Calculated properties

When a (001) slab of AgPt2SeS2 in C2/m is calculated with r²SCAN+rVV10, the surface energy γ is 0.47 J/m^2. We ran r²SCAN on the (10-1) surface of Ag5Au4Sn in P-1 and found that its surface energy γ is 0.85 J/m^2.